DFT results

At the r2SCAN+rVV10 level, Ca₂Ni(CN₂)N [Pmmm] shows a transport spin polarization (negative if minority spins dominate) of 0.0 %, a v_F (rms) of 5.25 10⁵ m/s, a minimum plasma frequency over all directions of 0.31 eV, a ρλ figure of merit of 26.1 10⁻¹⁶ Ω m², a ρλ along the best axis of 9.2 10⁻¹⁶ Ω m² and a largest principal value of ω_p of 5.29 eV.
At the DFT-r2SCAN level, Ba₆InN₂ [P6̄m2] shows a transport spin polarization (negative if minority spins dominate) of 0.0 %, a minimum plasma frequency over all directions of 0.61 eV, a maximum directional plasma frequency ω_p,max of 1.96 eV, a ρλ figure of merit of 50.8 10⁻¹⁶ Ω m², a ρλ along the best axis of 35.9 10⁻¹⁶ Ω m² and a product of bulk resistivity and mean free path along the least favourable axis of 303.6 10⁻¹⁶ Ω m².